Formula & Symmetry & Theory & Real relative permittivity (n² − k²) at 633 nm & Imaginary relative permittivity (2nk) at 633 nm \\
\hline
Sc4MgRu2Ga & R-3m & r2SCAN meta-GGA & 8.9 & 17 \\
Sc₅W₂C₇ & Cmmm & r2SCAN meta-GGA & 8.6 & 13 \\
ZrTiSi2 & Pmn21 & r2SCAN meta-GGA & 2.1 & 18 \\
TaSe₂ (tantalum(IV) selenide) & R3̄m & r2SCAN+rVV10 & -0.80 & 4.1 \\
Ag₂Sb & C2/m & r2SCAN meta-GGA & -8.2 & 19 \\
Ni₃Cu₂Zn₄ & C2/m & r2SCAN meta-GGA & -7.9 & 13 \\
NiAl₆Si₂ & P6̄2m & r2SCAN meta-GGA & 0.76 & 45 \\
ordered Hf₀.₅Ti₀.₅Au₂ & P4/mmm & r2SCAN meta-GGA & 8.7 & 21 \\